Calculated properties

r2SCAN meta-GGA run on InScY2 in P21/m finished: elongation of the Wulff shape = 1, Wulff shape flatness = 1.02, Wulff area fraction of the main facet family = 27 %, average surface energy of the equilibrium crystal shape = 1.08 J/m², formation energy ΔEf for a 5 nm crystallite = -0.092 eV atom⁻¹, sphericity Ψ of the equilibrium particle shape = 0.94
r2SCAN+rVV10 run on ThAsS in P4/nmm finished: elongation of the Wulff shape = 1, Wulff shape flatness = 1.24, Wulff area fraction of the main facet family = 39 %, average surface energy of the equilibrium crystal shape = 0.971 J/m², formation energy ΔEf for a 5 nm crystallite = -1.613 eV atom⁻¹, sphericity Ψ of the equilibrium particle shape = 0.92
r2SCAN meta-GGA run on BaGe4O9 in P321 finished: elongation of the Wulff shape = 1, Wulff shape flatness = 1.51, Wulff area fraction of the main facet family = 90 %, average surface energy of the equilibrium crystal shape = 0.95 J/m², formation energy ΔEf for a 5 nm crystallite = -1.988 eV atom⁻¹, sphericity Ψ of the equilibrium particle shape = 0.871
r2SCAN+rVV10 run on ClO2SbSr in Cmcm finished: elongation of the Wulff shape = 1.24, Wulff shape flatness = 1.467, Wulff area fraction of the main facet family = 46 %, average surface energy of the equilibrium crystal shape = 0.64 J/m², formation energy ΔEf for a 5 nm crystallite = -2.285 eV atom⁻¹, sphericity Ψ of the equilibrium particle shape = 0.87
r2SCAN meta-GGA run on CaO4Rh2 in Pnma finished: elongation of the Wulff shape = 1.07, Wulff shape flatness = 1.05, Wulff area fraction of the main facet family = 20 %, average surface energy of the equilibrium crystal shape = 1.79 J/m², formation energy ΔEf for a 5 nm crystallite = -1.509 eV atom⁻¹, sphericity Ψ of the equilibrium particle shape = 0.951
r2SCAN meta-GGA run on Hf5Sn2C3 in R-3m finished: elongation of the Wulff shape = 1.11, Wulff shape flatness = 1, Wulff area fraction of the main facet family = 38 %, average surface energy of the equilibrium crystal shape = 1.90 J/m², formation energy ΔEf for a 5 nm crystallite = -0.650 eV atom⁻¹, sphericity Ψ of the equilibrium particle shape = 0.92
r2SCAN+rVV10 run on Ca2Pd2Bi in Immm finished: elongation of the Wulff shape = 1.05, Wulff shape flatness = 1.081, average surface energy of the equilibrium crystal shape = 0.92 J/m², formation energy ΔEf for a 5 nm crystallite = -0.611 eV atom⁻¹, sphericity Ψ of the equilibrium particle shape = 0.93
r2SCAN meta-GGA run on La2SeF4 in R-3m finished: elongation of the Wulff shape = 1.13, Wulff shape flatness = 1, Wulff area fraction of the main facet family = 48 %, average surface energy of the equilibrium crystal shape = 0.67 J/m², formation energy ΔEf for a 5 nm crystallite = -3.934 eV atom⁻¹, sphericity Ψ of the equilibrium particle shape = 0.92
r2SCAN meta-GGA run on Ge2NbTi2 in P4/mbm finished: elongation of the Wulff shape = 1, Wulff shape flatness = 1.047, Wulff area fraction of the main facet family = 60 %, average surface energy of the equilibrium crystal shape = 1.94 J/m², formation energy ΔEf for a 5 nm crystallite = -0.428 eV atom⁻¹, sphericity Ψ of the equilibrium particle shape = 0.95